Computed values

Task: estimate the r²SCAN result for hexagonal SmPdPb [No. 189].
Answer: shear modulus 34.8 GPa, modulus of elasticity 92.4 GPa, Poisson's ratio 0.33, volumetric mass density 11 g/cm³, bulk modulus under hydrostatic loading 89.7 GPa and universal anisotropy index (5G_V/GR + KV/KR − 6) 1.0

Task: estimate the SG4 result for rhombohedral Ba6MgZnO8 [No. 155].
Answer: lowest optical phonon frequency at Γ (imaginary shown as negative) 55.24 cm^-1

Q: What does r2SCAN+rVV10 give for monoclinic CdZnTeSe [No. 9]?
A: The energy above the ground-state hull is 35 meV/atom, the cohesive energy of the solid is 2.69 eV atom⁻¹, the volumetric mass density is 5.69 g/cm³ and the formation energy with SOC is -0.632 eV atom⁻¹.

Q: What does PBEsol+DMFT give for rock-salt vanadium(III) nitride (under 4 GPa)?
A: The largest paramagnetic-state d-shell local moment at long times is 0.385 μ_B, the instantaneous d-shell moment (maximum over sites) is 1.769 μ_B and the ratio of the quasiparticle effective mass to the band mass is 1.539.

Task: estimate the r²SCAN result for monoclinic Tb2OS2 [No. 14].
Answer: electron effective mass mn* (density of states) 4.6 m_e, effective density of states in the conduction band at 300 K 2.4e+20 cm⁻³, spacing of the two lowest CBs 0.00 eV, mh 1.1 m_e, hole density-of-states effective mass 1.3 m_e and effective valence band density of states (300 K) 3.9e+19 cm⁻³

Q: What does HSE give for CuPt-ordered Ga0.5Al0.5As (under 1.5 GPa)?
A: The computed minimum direct energy gap is 1.874 eV.

Task: estimate the HSE result for Sr incorporated on the Ag sublattice in monoclinic Ag2CdGeTe2Se2 [No. 5].
Answer: (0/+1) thermodynamic transition level above the valence band edge 0.79 eV and (0/+1) thermodynamic transition level below the conduction band edge 0.01 eV

Q: What does r2SCAN shifted to the HSE06 gap + spin-orbit coupling give for monoclinic Cs3TlBr4 [No. 13]?
A: The direct absorption onset at α = 1 μm⁻¹ is 4.47 eV, the computed E_onset − Eg is 0.06 eV, the direct absorption onset at α = 10 μm⁻¹ is 4.62 eV, the absorption coefficient at 589 nm from direct transitions is 0.00 per μm and the ideal solar conversion efficiency of a 0.5 micron thick PV cell without phonon-assisted absorption is 0.0 %.

Q: What does r2SCAN+rVV10 with HSE06 band edges give for a Si-on-Mg antisite in tetragonal Cu2MgSiTe4 [No. 121] (Δμ at the growth limit of lowest defect ΔHf) (remark: further charges may be stable)?
A: The defect formation energy E^f for a mid-gap Fermi level is 1.46 eV.

Task: estimate the GGA-PBEsol result for rhombohedral BaAgZn2 [No. 160].
Answer: lowest optical phonon frequency at Γ (imaginary shown as negative) 51.52 cm^-1, phonon contribution to the basal-plane electrical resistivity at 300 K 27.32 μΩ cm, c-axis resistivity due to electron-phonon scattering at 300 K 98.18 μΩ cm, λ 0.802 and electron mean free path at 300 K 4.221 nm

Task: estimate the r²SCAN result for cubic RuPtCuSi [No. 216].
Answer: number of electrons in occupied 3p states per Si atom 2.8 and occupied Si 3p band centre relative to EF -5.21 eV

Q: What does r²SCAN give for tetragonal YMg3Cu [No. 107]?
A: The ⟨V_Bader⟩(Y) is 19.9 Å^3, the ⟨V_Bader⟩(Mg) is 17.4 Å^3 and the ⟨V_Bader⟩(Cu) is 40.9 Å^3.